[PBEsol+DMFT] TiVN2 (space group C2/m): electronic heat capacity coefficient γ = 8.324 mJ/(mol K²)
[PBEsol+DMFT] (100) YCo2Ge2 surface (space group I4/mmm), 3.9 Å thick film: electronic heat capacity coefficient γ = 16.395 mJ/(mol K²)
[PBEsol+DMFT] Mn2S3 (space group R-3c), at 4.5 GPa: electronic heat capacity coefficient γ = 57.25 mJ/(mol K²)
[PBEsol+DMFT] Ti3RuPt2Fe3Al3 (space group Imm2): electronic heat capacity coefficient γ = 21.23 mJ/(mol K²)
[r2SCAN+rVV10] CsYbInTe3 (space group Cmcm): energy above hull = 25 meV/atom, cohesive energy = 3.40 eV/atom, states at Fermi level = 0.56 per eV per atom, unenhanced Sommerfeld coefficient = 7.92 mJ/(mol K²), density = 5.81 g/cm³, formation energy with spin-orbit coupling = -1.191 eV/atom
[PBEsol+DMFT] LaFeCo (space group Imma): electronic heat capacity coefficient γ = 73.71 mJ/(mol K²)
[PBEsol+DMFT] Ta2V3Fe (space group R-3m): electronic heat capacity coefficient γ = 16.032 mJ/(mol K²)
[r2SCAN meta-GGA] Cs3Ba2CeO6 (space group C2/m): energy above hull = 47 meV/atom, cohesive energy = 4.60 eV/atom, states at Fermi level = 0.78 per eV per atom, unenhanced Sommerfeld coefficient = 22.2 mJ/(mol K²), density = 5.67 g/cm³
[PBEsol+DMFT] HfPd9Ga2 (space group P4/mmm), cell parameters taken from HfPd9Sn2: electronic heat capacity coefficient γ = 17.58 mJ/(mol K²)
[r2SCAN+rVV10] MgHgSe2 (space group P3m1): isochoric heat capacity (50 K) = 41.2 J/(mol K), isochoric heat capacity (100 K) = 68.4 J/(mol K), isochoric heat capacity (200 K) = 88.8 J/(mol K), isochoric heat capacity (298 K) = 94.4 J/(mol K), isochoric heat capacity (600 K) = 98.4 J/(mol K), isochoric heat capacity (1000 K) = 99.2 J/(mol K)
[r2SCAN+rVV10] Ca2Sc2Bi2S (space group I4/mmm): energy above hull = 90 meV/atom, cohesive energy = 4.24 eV/atom, states at Fermi level = 0.72 per eV per atom, unenhanced Sommerfeld coefficient = 11.90 mJ/(mol K²), density = 5.40 g/cm³, formation energy with spin-orbit coupling = -1.213 eV/atom
[PBEsol+DMFT] NaRuS3 (space group R-3): electronic heat capacity coefficient γ = 4.475 mJ/(mol K²)
[PBEsol+DMFT] Ni2InAuSn2 (space group P-4m2): electronic heat capacity coefficient γ = 7.770 mJ/(mol K²)
[r2SCAN meta-GGA] Sr2Au3Sn4Bi (space group P-4m2): energy above hull = 99 meV/atom, cohesive energy = 3.37 eV/atom, states at Fermi level = 0.35 per eV per atom, unenhanced Sommerfeld coefficient = 8.4 mJ/(mol K²), density = 8.86 g/cm³, formation energy with spin-orbit coupling = -0.448 eV/atom
[PBEsol+DMFT] Hf5MoCo4 (space group P4/mmm), +4.5% shear, axes [100] and [001]: electronic heat capacity coefficient γ = 43.10 mJ/(mol K²)
[r2SCAN meta-GGA] Ta4InGaC2 (space group P-6m2): energy above hull = 32 meV/atom, cohesive energy = 7.06 eV/atom, states at Fermi level = 0.39 per eV per atom, unenhanced Sommerfeld coefficient = 7.44 mJ/(mol K²), density = 13.05 g/cm³, formation energy with spin-orbit coupling = -0.521 eV/atom
[PBEsol+DMFT] ordered Hf0.5Ti0.5Au (space group P4mm): electronic heat capacity coefficient γ = 2.668 mJ/(mol K²)
[r2SCAN meta-GGA] Sc4Ni3Ga16 (space group P4/mmm): energy above hull = 8 meV/atom, cohesive energy = 3.78 eV/atom, states at Fermi level = 0.26 per eV per atom, unenhanced Sommerfeld coefficient = 14.3 mJ/(mol K²), density = 6.63 g/cm³
[r2SCAN meta-GGA] LiDySe2 (space group R-3m): vibrational entropy (50 K) = 17.6 J/(mol K), vibrational entropy (100 K) = 55.2 J/(mol K), vibrational entropy (200 K) = 112.8 J/(mol K), vibrational entropy (298 K) = 150.4 J/(mol K), vibrational entropy (600 K) = 218.4 J/(mol K), vibrational entropy (1000 K) = 269.2 J/(mol K)
[r2SCAN meta-GGA] CuMg2O3 (space group C2/m): vibrational entropy (50 K) = 2.4 J/(mol K), vibrational entropy (100 K) = 16.2 J/(mol K), vibrational entropy (200 K) = 59.4 J/(mol K), vibrational entropy (298 K) = 100.2 J/(mol K), vibrational entropy (600 K) = 190.8 J/(mol K), vibrational entropy (1000 K) = 264.0 J/(mol K)
[r2SCAN meta-GGA] MgAg5Zn (space group P4/mmm): energy above hull = 84 meV/atom, cohesive energy = 2.51 eV/atom, states at Fermi level = 0.30 per eV per atom, unenhanced Sommerfeld coefficient = 4.97 mJ/(mol K²), density = 8.34 g/cm³
[r2SCAN meta-GGA] MgHfZr2 (space group R-3m): energy above hull = 82 meV/atom, cohesive energy = 4.81 eV/atom, states at Fermi level = 1.05 per eV per atom, unenhanced Sommerfeld coefficient = 9.96 mJ/(mol K²), density = 6.92 g/cm³, formation energy with spin-orbit coupling = 0.054 eV/atom
[a learned potential, harmonic, on a structure that the potential relaxed and DFT didn't] CuTaMoO6 (space group P1): ratio of the lowest phonon gap's upper edge to its lower (1 if there is no gap) by a learned potential = 1.03, zero-point energy by a learned potential = 66.7 meV per atom, vibrational entropy at 298 K by a learned potential = 193.5 J/(mol K)
[r2SCAN meta-GGA] Sr3Pt2Si2 (space group Immm): energy above hull = 115 meV/atom, cohesive energy = 4.56 eV/atom, states at Fermi level = 0.65 per eV per atom, unenhanced Sommerfeld coefficient = 10.64 mJ/(mol K²), density = 6.52 g/cm³, formation energy with spin-orbit coupling = -0.822 eV/atom